C7H7LiO4 (#14), oxygen monovacancy, site 4e at 0.24 0.05 0.25, in equilibrium with the phases into which the crystal would decompose | r2SCAN+rVV10 with HSE06 band edges | formation energy with the Fermi level at midgap: -0.04 eV
Na4AgF5 (Immm), O on F's site, site 2d at 0.5 0 0.5, in the growth that favours it most | r2SCAN with HSE06 band edges (remark: further charges may be stable) | formation energy with the Fermi level at midgap: 1.64 eV
chalcopyrite MgSiAs2, silicon monovacancy, in the growth that favours it most | r2SCAN with HSE06 band edges (remark: further charges may be stable) | formation energy with the Fermi level at midgap: 2.40 eV
copper indium tungsten oxide (CuInW2O8) (#15), oxygen monovacancy, site 8f at 0.13 0.32 0.1, in the growth that favours it most | r2SCAN with HSE06 band edges (remark: further charges may be stable) | formation energy with the Fermi level at midgap: 2.96 eV
MgSrB2O5 (#14), boron monovacancy, site 4e at 0.18 0.09 0.43, in the growth that favours it most | r2SCAN with HSE06 band edges | formation energy with the Fermi level at midgap: 3.34 eV
SrYF5 (C2/c), Hf on Y's site, in the growth that favours it most | r2SCAN with HSE06 band edges | formation energy with the Fermi level at midgap: -2.31 eV
AuSeO3Cl (#2), sulfur dopant on an oxygen site, site 2i at 0.09 0.0 0.68, in equilibrium with the phases into which the crystal would decompose | r2SCAN+rVV10 with HSE06 band edges | formation energy with the Fermi level at midgap: 4.59 eV
Cu4Zr7S16 (R3m), P on S's site, site 9b at 0.17 0.83 0.26, in the growth that favours it most | r2SCAN with HSE06 band edges | formation energy with the Fermi level at midgap: 1.35 eV
barium strontium oxide (BaSr2O3) (#164), lithium dopant on a strontium site, in the growth that favours it most | r2SCAN with HSE06 band edges (remark: further charges may be stable) | formation energy with the Fermi level at midgap: 0.77 eV
clinopyroxene CaZnGe2O6 (C2/c), Eu on Ca's site, in the growth that favours it most | r2SCAN with HSE06 band edges | formation energy with the Fermi level at midgap: -0.44 eV
Cu2GeS3 (#44), germanium self-interstitial, in the growth that favours it most | r2SCAN with HSE06 band edges (remark: further charges may be stable) | formation energy with the Fermi level at midgap: 2.67 eV
strontium sulfide (SrS2) (#140), selenium dopant on a sulfur site, in the growth that favours it most | r2SCAN with HSE06 band edges | formation energy with the Fermi level at midgap: 0.16 eV
B20 RuGe (#198), indium dopant on a germanium site, in the growth that favours it most | r2SCAN with HSE06 band edges | formation energy with the Fermi level at midgap: 0.81 eV
Hg2As3Br (#15), oxygen dopant on a bromine site, in the growth that favours it most | r2SCAN+rVV10 with HSE06 band edges | formation energy with the Fermi level at midgap: 1.52 eV
ordered Mg0.5Cd0.5Se (#156), indium dopant on a cadmium site, in the growth that favours it most | r2SCAN+rVV10 with HSE06 band edges (remark: further charges may be stable) | formation energy with the Fermi level at midgap: -0.25 eV
Rb4Mg3H10 (Cmce), Zn on Mg's site, site 4a at 0 0 0, in equilibrium with the phases into which the crystal would decompose | r2SCAN with HSE06 band edges | formation energy with the Fermi level at midgap: 1.27 eV